Simulation summary

| crystal | symmetry | functional | worst-axis resistivity scaling figure of merit ρ0 × λ [×10⁻¹⁶ Ω m²] |
|---|---|---|---|
| silver tantalum telluride (AgTaTe4) | P-1 | r2SCAN+rVV10 | 141 |
| intermetallic Ca7Mg3 | C2/m | r²SCAN | 21.4 |
| strontium platinum indium antimonide (Sr2Pt4InSb3) | P-4m2 | r²SCAN | 24.8 |
| intermetallic HfTi2Zn3 | P-3m1 | r²SCAN | 40.8 |
| LaSiBi | Cmcm | r2SCAN+rVV10 | 37.4 |
| intermetallic Sc3RhGa5 | P-62m | r²SCAN | 24.0 |
| titanium molybdenum iron boride (Ti2MoFe5B2) | P4/mbm | r²SCAN | 130 |
| iridium selenide (IrSe2) | C2/m | r²SCAN | 94.1 |